- Co$_9$PtNi$_2$ [P4/mmm, tetragonal]: EAM (force field) conventional cell volume (Z = 1) 136.0 Å³
- AuLiCu$_2$ [P4/mmm, tetragonal]: OFR2 conventional cell volume 51.38 Å³, number of formula units Z 1
- Ga$_2$Ge$_2$O$_7$ [P2$_1$/c, monoclinic]: r2SCANh conventional cell volume (22 atoms) 260.7 Å³
- Li$_2$HgI$_4$ [P$\bar{4}$2m, tetragonal]: PET-OMAD-S (machine-learned potential) conventional cell volume (Z = 1) 246.0 Å³, volume per atom 35.15 Å³
- In$_2$AlAsSb$_2$ [Imm2, orthorhombic]: PET-OMAD-S (machine-learned potential) conventional cell volume (12 atoms) 363.3 Å³
- NiPt2Au [R-3m]: r2SCAN conventional cell volume (hexagonal axes, Z = 3) 179.9 Å³
- Lu$_2$Mn$_2$O$_5$ [Pnnm, orthorhombic]: r2SCAN+U conventional cell volume (Z = 2) 236.2 Å³
- antimony trifluoride [P2$_1$2$_1$2$_1$, orthorhombic]: r2SCAN+rVV10 conventional cell volume 246.2 Å³, number of formula units Z 4
- Ta3Mo5 [Immm]: r2SCAN conventional cell volume 262.2 Å³, number of formula units Z 2
- Hg$_2$Zn$_2$S$_3$Te [P3m1, trigonal]: r2SCAN conventional cell volume 198.7 Å³, number of atoms in the cell 8
- Al$_2$GeS [I$\bar{4}$2d, tetragonal]: HSE06 conventional cell volume 351.2 Å³, number of atoms in the cell 16
- wolframite-type manganese molybdate: r2SCAN+rVV10 conventional cell volume (12 atoms) 132.5 Å³
- MgGeZn$_2$O$_4$ [Cm, monoclinic]: MACE-MPA-0 (machine-learned potential) conventional cell volume (Z = 2) 205.9 Å³
- C$_{16}$H$_4$Cl$_4$N$_4$ [P$\bar{1}$, triclinic]: r2SCAN+D3(BJ) conventional cell volume 350.4 Å³, number of formula units Z 1, volume per atom 12.51 Å³
- CoTiW$_2$S$_6$ [Pmmn, orthorhombic]: r2SCAN+rVV10 conventional cell volume 650.4 Å³, number of atoms in the cell 40
- ordered Ge$_{0.5}$Si$_{2.5}$C [I$\bar{4}$, tetragonal]: LDA conventional cell volume 228.2 Å³, number of atoms in the cell 16
- Ti$_4$ZrMo$_3$C$_4$ [R3m, rhombohedral]: PET-MAD-S 1.6 (machine-learned potential) conventional cell volume (hexagonal axes, Z = 3) 475.1 Å³
- Hf$_2$MnGa$_3$ [Pbcm, orthorhombic]: PBE conventional cell volume (Z = 4) 414.2 Å³, volume per atom 17.26 Å³
- Mg$_2$PtPb [P6$_3$/mmc, hexagonal]: PBEsol conventional cell volume (Z = 2) 163.0 Å³, volume per atom 20.38 Å³
- cubic antiperovskite Cu$_3$PdN: r2SCAN conventional cell volume (5 atoms) 57.04 Å³
- BaMn$_2$Sn$_2$ [I4/mmm, tetragonal]: r2SCAN conventional cell volume 265.8 Å³, number of formula units Z 2
- Ni4ZnO5 [Immm]: PET-OMat-S (machine-learned potential) conventional cell volume 191.6 Å³, number of atoms in the cell 20, volume per atom 9.582 Å³
- WIr$_5$ [Amm2, orthorhombic]: r2SCAN conventional cell volume (12 atoms) 174.1 Å³
- NbVW [P$\bar{3}$m1, trigonal]: PET-MAD-S 1.6 (machine-learned potential) conventional cell volume 95.70 Å³, number of formula units Z 2